HSE06 with spin–orbit coupling predicts that conduction-band electrons in beta-indium sulfide has a thermoelectric power at 600 K and a carrier density of 1e+18 cm⁻³ of -371 μV K⁻¹, a thermoelectric power at 600 K and a carrier density of 1e+19 cm⁻³ of -185 μV K⁻¹ and a thermoelectric power at 600 K and a carrier density of 1e+20 cm⁻³ of -57 μV K⁻¹. DFT (r2SCAN) predicts that La₂PN₄ (space group Pnma, No. 62) has a ρλ along the worst axis of 65.3 ×10⁻¹⁶ Ω m² and a transport spin polarization P_t of -65 %.